Computed values

- monoclinic FeSnP2O8 (space group No. 11): r²SCAN+U vibrational entropy (50 K) 11 J/(mol K), vibrational entropy (100 K) 47 J/(mol K), vibrational entropy (200 K) 126 J/(mol K), vibrational entropy (298 K) 196 J/(mol K), vibrational entropy (600 K) 356 J/(mol K), vibrational entropy (1000 K) 496 J/(mol K)
- cubic Al16Pd7Hf6 (space group No. 225): DFT-r2SCAN vibrational entropy (50 K) 67 J/(mol K), vibrational entropy (100 K) 244 J/(mol K), vibrational entropy (200 K) 580 J/(mol K), vibrational entropy (298 K) 826 J/(mol K), vibrational entropy (600 K) 1305 J/(mol K), vibrational entropy (1000 K) 1670 J/(mol K)
- monoclinic LaTaO4 (space group P21/c): DFT-r2SCAN vibrational entropy (50 K) 11.4 J/(mol K), vibrational entropy (100 K) 36.6 J/(mol K), vibrational entropy (200 K) 88.2 J/(mol K), vibrational entropy (298 K) 131.4 J/(mol K), vibrational entropy (600 K) 222.6 J/(mol K), vibrational entropy (1000 K) 295.8 J/(mol K)
- matlockite-type lead bromofluoride (PbBrF): DFT-r2SCAN vibrational entropy (50 K) 26.7 J/(mol K), vibrational entropy (100 K) 59.7 J/(mol K), vibrational entropy (200 K) 104.1 J/(mol K), vibrational entropy (298 K) 132.6 J/(mol K), vibrational entropy (600 K) 183.9 J/(mol K), vibrational entropy (1000 K) 222.0 J/(mol K)